compound, symmetry, method, result
CuTe5, Cmcm, rev-vdW-DF2, volume of the conventional unit cell 697.4 Å³; number of formula units Z 4; volume per atom 29.06 Å³
Ca3LaCo8P8, P4/mmm, r²SCAN, volume of the conventional unit cell 290.2 Å³; number of atoms in the cell 20